Calculated properties

When ordered Ba₀.₅Sr₀.₅HfO₃ (space group #123) is calculated with DFT (PBEsol), the formation energy is -3.50 eV per atom.
When Al5 Mo1 Ru6 (space group #65) is calculated with r2SCAN meta-GGA, the formation energy is -0.66 eV per atom.
When Ir3 Rh1 Si4 Y2 (space group #115) is calculated with r2SCAN meta-GGA, the formation energy is -1.18 eV per atom.
We ran r2SCAN meta-GGA on Ga2 O5 Zn2 (space group #160) and found that its formation energy is -1.83 eV per atom.
When Al3 In1 N3 Sb1 (space group #156) is calculated with HSE06 hybrid DFT, the formation energy is -0.48 eV per atom.
We ran r2SCAN meta-GGA on SbSeO (space group I4/mmm) and found that its formation energy is -0.71 eV per atom.
We ran PET-OMAD-S (machine-learned potential) on La2Pt6Zn (space group P-3m1) and found that its formation energy is -0.82 eV per atom.
We ran PET-OMAD-S (machine-learned potential) on B1 C1 Rb1 (space group #194) and found that its formation energy is 0.35 eV per atom.
We ran r2SCAN meta-GGA on InTa2Se2S2 (space group Imm2) and found that its formation energy is -0.98 eV per atom.
We ran r2SCAN meta-GGA on beta-V2N (space group P-31m) and found that its formation energy is -1.09 eV per atom. Measurements on it find a formation enthalpy of -264.5 kJ/mol (298 K).
We ran r2SCANh on chalcopyrite ZnSiAs2 (space group I-42d) and found that its formation energy is -0.30 eV per atom. As measured, it has a formation enthalpy of -92.9 kJ/mol.
When Al1 N1 (space group #136) is calculated with r2SCAN meta-GGA, the formation energy is -1.60 eV per atom. In experiments on Al1 N1 (hexagonal, P63mc), the formation enthalpy is -318 kJ/mol (298 K).